First-principles data

formula, symmetry, functional, result
chromium palladium arsenide Cr2Pd8As, "Immm, No. 71", r2SCAN meta-GGA, plasma frequency 2.52 eV; Fermi-surface rms average of vF 2.56 ×10⁵ m/s; resistivity–mean free path product (ρλ) 22.1 ×10⁻¹⁶ Ω m²; plasma frequency along the direction where it is lowest 2.25 eV; ħω_p (max) 2.70 eV; ρ0λ along the best axis 20.1 ×10⁻¹⁶ Ω m²
Fe-Co compound Fe5Co, "C2/m, No. 12", r2SCAN meta-GGA, plasma frequency 5.86 eV; Fermi-surface rms average of vF 5.37 ×10⁵ m/s; resistivity–mean free path product (ρλ) 9.98 ×10⁻¹⁶ Ω m²; plasma frequency along the direction where it is lowest 5.64 eV; ħω_p (max) 6.01 eV; ρ0λ along the best axis 8.67 ×10⁻¹⁶ Ω m²
Sc3Sb2Te, Immm, r2SCAN+rVV10, plasma frequency 3.64 eV; Fermi-surface rms average of vF 5.97 ×10⁵ m/s; resistivity–mean free path product (ρλ) 22.6 ×10⁻¹⁶ Ω m²; plasma frequency along the direction where it is lowest 3.46 eV; ħω_p (max) 3.84 eV; ρ0λ along the best axis 20.9 ×10⁻¹⁶ Ω m²
Y-Sc-In-Ga compound YScInGa, "F-43m, No. 216", r2SCAN meta-GGA, plasma frequency 3.92 eV; Fermi-surface rms average of vF 5.42 ×10⁵ m/s; resistivity–mean free path product (ρλ) 20.2 ×10⁻¹⁶ Ω m²
Y-Pd-Au compound Y3Pd2Au, "P4/mmm, No. 123", r2SCAN meta-GGA, plasma frequency 5.43 eV; Fermi-surface rms average of vF 6.47 ×10⁵ m/s; resistivity–mean free path product (ρλ) 11.1 ×10⁻¹⁶ Ω m²; plasma frequency along the direction where it is lowest 4.92 eV; ħω_p (max) 5.67 eV; ρ0λ along the best axis 10.3 ×10⁻¹⁶ Ω m²
Ta-Al compound Ta14Al, "P42/mnm, No. 136", r2SCAN meta-GGA, plasma frequency 1.99 eV; Fermi-surface rms average of vF 2.04 ×10⁵ m/s; resistivity–mean free path product (ρλ) 27.8 ×10⁻¹⁶ Ω m²; plasma frequency along the direction where it is lowest 1.99 eV; ħω_p (max) 2.00 eV; ρ0λ along the best axis 26.8 ×10⁻¹⁶ Ω m²
V-Re-Ru compound V2ReRu, "P4/mmm, No. 123", r2SCAN meta-GGA, plasma frequency 5.27 eV; Fermi-surface rms average of vF 4.12 ×10⁵ m/s; resistivity–mean free path product (ρλ) 8.10 ×10⁻¹⁶ Ω m²; plasma frequency along the direction where it is lowest 4.88 eV; ħω_p (max) 5.45 eV; ρ0λ along the best axis 7.59 ×10⁻¹⁶ Ω m²
niobium gallium nitride Nb2GaN, "P63/mmc, No. 194", r2SCAN meta-GGA, plasma frequency 3.04 eV; Fermi-surface rms average of vF 4.19 ×10⁵ m/s; resistivity–mean free path product (ρλ) 23.3 ×10⁻¹⁶ Ω m²; plasma frequency along the direction where it is lowest 2.69 eV; ħω_p (max) 3.20 eV; ρ0λ along the best axis 21.0 ×10⁻¹⁶ Ω m²
magnesium zirconium telluride MgZr4Te8, "C2/m, No. 12", r2SCAN+rVV10, plasma frequency 2.86 eV; Fermi-surface rms average of vF 4.90 ×10⁵ m/s; resistivity–mean free path product (ρλ) 30.3 ×10⁻¹⁶ Ω m²; plasma frequency along the direction where it is lowest 1.06 eV; ħω_p (max) 3.45 eV; ρ0λ along the best axis 21.1 ×10⁻¹⁶ Ω m²
barium niobium oxide Ba3Nb4O12, "Im-3m, No. 229", r2SCAN meta-GGA, plasma frequency 3.57 eV; Fermi-surface rms average of vF 5.84 ×10⁵ m/s; resistivity–mean free path product (ρλ) 22.7 ×10⁻¹⁶ Ω m²
Ca6PdPt2, Immm, r2SCAN meta-GGA, plasma frequency 2.71 eV; Fermi-surface rms average of vF 5.62 ×10⁵ m/s; resistivity–mean free path product (ρλ) 38.5 ×10⁻¹⁶ Ω m²; plasma frequency along the direction where it is lowest 2.65 eV; ħω_p (max) 2.76 eV; ρ0λ along the best axis 37.7 ×10⁻¹⁶ Ω m²
Sr-Zn-Al compound Sr2ZnAl2, "Immm, No. 71", r2SCAN meta-GGA, plasma frequency 3.73 eV; Fermi-surface rms average of vF 5.47 ×10⁵ m/s; resistivity–mean free path product (ρλ) 20.6 ×10⁻¹⁶ Ω m²; plasma frequency along the direction where it is lowest 2.11 eV; ħω_p (max) 4.32 eV; ρ0λ along the best axis 15.8 ×10⁻¹⁶ Ω m²
aluminum tantalum sulfide AlTa4S8, "F-43m, No. 216", r2SCAN meta-GGA, plasma frequency 1.57 eV; Fermi-surface rms average of vF 2.02 ×10⁵ m/s; resistivity–mean free path product (ρλ) 41.8 ×10⁻¹⁶ Ω m²
V-Mo-Cr compound V3Mo2Cr, "Cmmm, No. 65", r2SCAN meta-GGA, plasma frequency 4.59 eV; Fermi-surface rms average of vF 3.70 ×10⁵ m/s; resistivity–mean free path product (ρλ) 9.76 ×10⁻¹⁶ Ω m²; plasma frequency along the direction where it is lowest 3.82 eV; ħω_p (max) 5.05 eV; ρ0λ along the best axis 8.17 ×10⁻¹⁶ Ω m²
hafnium chromium germanide HfCrGe, "P-62m, No. 189", r2SCAN meta-GGA, plasma frequency 3.09 eV; Fermi-surface rms average of vF 3.57 ×10⁵ m/s; resistivity–mean free path product (ρλ) 20.1 ×10⁻¹⁶ Ω m²; plasma frequency along the direction where it is lowest 1.47 eV; ħω_p (max) 4.94 eV; ρ0λ along the best axis 8.19 ×10⁻¹⁶ Ω m²
BaNdMn2O6, P4/mmm, r2SCAN+U, plasma frequency 3.55 eV; Fermi-surface rms average of vF 7.80 ×10⁵ m/s; resistivity–mean free path product (ρλ) 30.5 ×10⁻¹⁶ Ω m²; plasma frequency along the direction where it is lowest 3.52 eV; ħω_p (max) 3.60 eV; ρ0λ along the best axis 30.3 ×10⁻¹⁶ Ω m²
calcium gold germanide CaAu11Ge, "C2/m, No. 12", r2SCAN meta-GGA, plasma frequency 4.83 eV; Fermi-surface rms average of vF 7.60 ×10⁵ m/s; resistivity–mean free path product (ρλ) 17.0 ×10⁻¹⁶ Ω m²; plasma frequency along the direction where it is lowest 4.58 eV; ħω_p (max) 5.20 eV; ρ0λ along the best axis 15.4 ×10⁻¹⁶ Ω m²
MgRuPtGa, F-43m, r2SCAN meta-GGA, plasma frequency 6.00 eV; Fermi-surface rms average of vF 8.18 ×10⁵ m/s; resistivity–mean free path product (ρλ) 11.2 ×10⁻¹⁶ Ω m²
Rb4NpSe5, I4, r2SCAN+rVV10, plasma frequency 0.83 eV; Fermi-surface rms average of vF 1.13 ×10⁵ m/s; resistivity–mean free path product (ρλ) 112 ×10⁻¹⁶ Ω m²; plasma frequency along the direction where it is lowest 0.37 eV; ħω_p (max) 1.34 eV; ρ0λ along the best axis 56.0 ×10⁻¹⁶ Ω m²
lanthanum zirconium palladium antimonide LaZrPd2Sb2, "P-3m1, No. 164", r2SCAN meta-GGA, plasma frequency 1.32 eV; Fermi-surface rms average of vF 2.81 ×10⁵ m/s; resistivity–mean free path product (ρλ) 94.0 ×10⁻¹⁶ Ω m²; plasma frequency along the direction where it is lowest 1.16 eV; ħω_p (max) 1.40 eV; ρ0λ along the best axis 89.6 ×10⁻¹⁶ Ω m²
yttrium nickel arsenide YNiAs2, "P4/nmm, No. 129", r2SCAN meta-GGA, plasma frequency 4.11 eV; Fermi-surface rms average of vF 3.76 ×10⁵ m/s; resistivity–mean free path product (ρλ) 13.3 ×10⁻¹⁶ Ω m²; plasma frequency along the direction where it is lowest 2.68 eV; ħω_p (max) 4.67 eV; ρ0λ along the best axis 10.4 ×10⁻¹⁶ Ω m²
Rh4Sb3Te5, R3, r2SCAN meta-GGA, plasma frequency 2.24 eV; Fermi-surface rms average of vF 3.39 ×10⁵ m/s; resistivity–mean free path product (ρλ) 34.1 ×10⁻¹⁶ Ω m²; plasma frequency along the direction where it is lowest 1.88 eV; ħω_p (max) 2.39 eV; ρ0λ along the best axis 30.7 ×10⁻¹⁶ Ω m²
La6Bi2ON, Fm-3m, r2SCAN+rVV10, plasma frequency 4.82 eV; Fermi-surface rms average of vF 5.26 ×10⁵ m/s; resistivity–mean free path product (ρλ) 11.8 ×10⁻¹⁶ Ω m²
silver aluminum tin selenide Ag2AlSnSe4, "I-4, No. 82", r2SCAN+rVV10, plasma frequency 1.24 eV; Fermi-surface rms average of vF 2.24 ×10⁵ m/s; resistivity–mean free path product (ρλ) 80.8 ×10⁻¹⁶ Ω m²; plasma frequency along the direction where it is lowest 0.99 eV; ħω_p (max) 1.34 eV; ρ0λ along the best axis 70.1 ×10⁻¹⁶ Ω m²
Ag-Zn-Al compound Ag2ZnAl, "P2/m, No. 10", r2SCAN meta-GGA, plasma frequency 7.89 eV; Fermi-surface rms average of vF 12.1 ×10⁵ m/s; resistivity–mean free path product (ρλ) 10.1 ×10⁻¹⁶ Ω m²; plasma frequency along the direction where it is lowest 7.69 eV; ħω_p (max) 8.13 eV; ρ0λ along the best axis 9.69 ×10⁻¹⁶ Ω m²
Zr6PdP2, P-62m, r2SCAN meta-GGA, plasma frequency 3.23 eV; Fermi-surface rms average of vF 3.32 ×10⁵ m/s; resistivity–mean free path product (ρλ) 16.3 ×10⁻¹⁶ Ω m²; plasma frequency along the direction where it is lowest 2.48 eV; ħω_p (max) 4.36 eV; ρ0λ along the best axis 8.94 ×10⁻¹⁶ Ω m²
Mg4Ir2InGe, P-6m2, r2SCAN meta-GGA, plasma frequency 4.67 eV; Fermi-surface rms average of vF 5.02 ×10⁵ m/s; resistivity–mean free path product (ρλ) 13.2 ×10⁻¹⁶ Ω m²; plasma frequency along the direction where it is lowest 3.03 eV; ħω_p (max) 5.30 eV; ρ0λ along the best axis 11.3 ×10⁻¹⁶ Ω m²
Mn-Ni-Zn compound MnNi3Zn4, "Immm, No. 71", r2SCAN meta-GGA, plasma frequency 4.74 eV; Fermi-surface rms average of vF 5.89 ×10⁵ m/s; resistivity–mean free path product (ρλ) 14.0 ×10⁻¹⁶ Ω m²; plasma frequency along the direction where it is lowest 3.60 eV; ħω_p (max) 5.57 eV; ρ0λ along the best axis 10.1 ×10⁻¹⁶ Ω m²
Ca6Ge2NO, "Fm-3m, No. 225", r2SCAN meta-GGA, plasma frequency 2.76 eV; Fermi-surface rms average of vF 3.57 ×10⁵ m/s; resistivity–mean free path product (ρλ) 26.6 ×10⁻¹⁶ Ω m²
platinum gallium boride Pt9Ga3B4, "P-62c, No. 190", r2SCAN meta-GGA, plasma frequency 3.76 eV; Fermi-surface rms average of vF 5.14 ×10⁵ m/s; resistivity–mean free path product (ρλ) 19.7 ×10⁻¹⁶ Ω m²; plasma frequency along the direction where it is lowest 2.48 eV; ħω_p (max) 5.48 eV; ρ0λ along the best axis 9.95 ×10⁻¹⁶ Ω m²
Y-Pd-Cu compound Y2Pd9Cu, "P4/mmm, No. 123", r2SCAN meta-GGA, plasma frequency 3.33 eV; Fermi-surface rms average of vF 2.65 ×10⁵ m/s; resistivity–mean free path product (ρλ) 15.3 ×10⁻¹⁶ Ω m²; plasma frequency along the direction where it is lowest 2.91 eV; ħω_p (max) 3.51 eV; ρ0λ along the best axis 14.8 ×10⁻¹⁶ Ω m²
CaCu3Mn2O12Ru2, "C2/m, No. 12", r2SCAN+U, plasma frequency 1.59 eV; Fermi-surface rms average of vF 2.61 ×10⁵ m/s; resistivity–mean free path product (ρλ) 54.9 ×10⁻¹⁶ Ω m²; plasma frequency along the direction where it is lowest 1.16 eV; ħω_p (max) 1.87 eV; ρ0λ along the best axis 42.3 ×10⁻¹⁶ Ω m²